DFT results

| Crystal | Symmetry | Method | Calculated bandgap energy [eV] |
|---|---|---|---|
| RbOsH2Cl8 | P-1, #2 | r2SCAN+rVV10 | 1.3 |